Sr2MnUO6 (P2_1/c), T = 300 K / r2SCAN+U / third-order anharmonic force in classically sampled thermal configurations as a percent of the harmonic force: 15 / percent of heat-carrying phonon scattering due to four-phonon processes: 8 / wave-like tunneling share of κ_L in percent: 14
AgCd2InS4 (Cm), T = 300 K / r2SCAN+rVV10 / third-order anharmonic force in classically sampled thermal configurations as a percent of the harmonic force: 24 / percent of heat-carrying phonon scattering due to four-phonon processes: 37 / wave-like tunneling share of κ_L in percent: 10